Formula & Symmetry & Functional & Result \\
\hline
Cs3Mn2SnBr9 & P-3m1 & HSE & sizes of the largest moments within atomic spheres (Mn) 4.53 μB \\
K₂BaZn₃F₁₂ (potassium barium zinc fluoride) & R3̄m & HSE & sizes of the largest moments within atomic spheres (Zn) 0.21 μB; sizes of the largest moments within atomic spheres (F) 0.16 μB \\